We ran PET-OMat-S (machine-learned potential) on YVSi2 (space group Pmc21) and found that its volume of the conventional unit cell (8 atoms) is 139.9 Å³.

We ran PBEsol on Ru4CoAu4 (space group I4/mmm) and found that its unit cell volume (18 atoms) is 265.3 Å³ and its volume per atom is 14.74 Å³.

We ran PET-OMAD-S (machine-learned potential) on CdZn2Te3 (space group P3m1) and found that its cell volume V is 180.1 Å³ and its number of atoms in the cell is 6.

We ran PBEsol on Co4AgPd (space group P4/mmm) and found that its cell volume is 73.33 Å³ and its number of atoms in the cell is 6.

We ran PBEsol on Hf3Sb4 (space group I4/mmm) and found that its cell volume (14 atoms) is 310.2 Å³ and its volume per atom is 22.16 Å³.

We ran PBEsol on Hf2Ti4AuC4Cl3 (space group C2/m) and found that its unit cell volume (Z = 4) is 804.7 Å³.

We ran PET-OMat-S (machine-learned potential) on CdZn3Te4 (space group Cm) and found that its cell volume V is 499.1 Å³ and its number of atoms in the cell is 16.

When PbGe (space group P63mc) is calculated with PBEsol, the cell volume V is 125.0 Å³ and the number of formula units Z is 2.

When tetragonal WSi2 (space group I4/mmm) is calculated with PBEsol, the unit cell volume (6 atoms) is 80.48 Å³.

When YCo2Si2 (space group I4/mmm) is calculated with r2SCAN, the cell volume V (Z = 2) is 144.3 Å³.

We ran optB88-vdW on TaCrN2 (space group P4/mmm) and found that its volume of the unit cell is 40.00 Å³, its number of formula units Z is 1 and its volume per atom is 10.00 Å³.

When Hf2Co3Ni4 (space group C2/m) is calculated with r2SCAN, the unit-cell volume is 225.4 Å³, the number of formula units Z is 2 and the volume per atom is 12.52 Å³.

When Ca2RuSi2 (space group C2/m) is calculated with PET-OMAD-S (machine-learned potential), the unit cell volume (Z = 4) is 401.7 Å³.

We ran r2SCAN on Zr2Cu2Si3 (space group Cmcm) and found that its cell volume V (28 atoms) is 425.3 Å³ and its volume per atom is 15.19 Å³.

When CoNi (space group R-3m) is calculated with MACE-MPA-0 (machine-learned potential), the unit cell volume (hexagonal axes, Z = 3) is 65.78 Å³.

We ran r2SCAN on Hf3P4 (space group I-43d) and found that its conventional cell volume is 479.6 Å³, its number of atoms in the cell is 28 and its volume per atom is 17.13 Å³.